Computed values

YAg2Pb2 in I4/mmm; PET-OMAD-S (machine-learned potential) (remark: without LO-TO splitting); maximum zone-center phonon frequency (no LO-TO splitting) 137 cm⁻¹
LaZrCo2Si2 in #164; r2SCAN meta-GGA (remark: without LO-TO splitting); maximum zone-center phonon frequency (no LO-TO splitting) 315 cm⁻¹